Simulation summary

* CuS3Sn in R-3: rVV10 conventional cell volume (hexagonal axes) 650.1 Å³, number of formula units Z 6
* ordered Y2MgSe1.5S2.5 in Cm: DFT-r2SCAN unit-cell volume (28 atoms) 725.5 Å³
* F8Sc2Sr in C2/m: DFT-r2SCAN cell volume 253.9 Å³, number of atoms in the cell 22, volume per atom 11.54 Å³
* Y2O2Se in P-3m1: DFT-r2SCAN cell volume (Z = 1) 86.60 Å³
* Ru2TaTi in P4/mmm: TM unit cell volume 60.23 Å³, number of atoms in the cell 4
* AuCu2PtTi2Zn2 in P-4m2: DFT-r2SCAN unit cell volume 115.4 Å³, number of atoms in the cell 8
* ClCo2P in P-4m2: DFT-PBE volume of the conventional unit cell (4 atoms) 59.51 Å³, volume per atom 14.88 Å³
* ILaSe in R-3m: r²SCAN+D3 volume of the unit cell (hexagonal axes, Z = 6) 677.0 Å³, volume per atom 37.61 Å³
* Pu2TaRh9 in P-3m1: DFT-PBEsol unit cell volume 178.8 Å³, number of formula units Z 1
* Au9Ba4In13 in P-6m2: DFT-r2SCAN unit cell volume (26 atoms) 654.7 Å³, volume per atom 25.18 Å³
* double perovskite MgO6Pb2Te in R-3: DFT-r2SCAN volume of the conventional unit cell (hexagonal axes, Z = 3) 381.9 Å³
* body-centered cubic metallic silver: DFT-r2SCAN unit-cell volume (2 atoms) 34.86 Å³